DFT results

Within PBE+U, F12 Fe3 Mg1 Na4 (space group Im-3m) (remark: another spin order may be lower) is found to have a magnetic moment of 12.0 μB/formula unit.

Within DFT (LDA), Li2 Ni1 O2 (space group P-3m1) (remark: other calculations of this phase find no net moment) is found to have a magnetic moment of 2.0 μB per formula unit.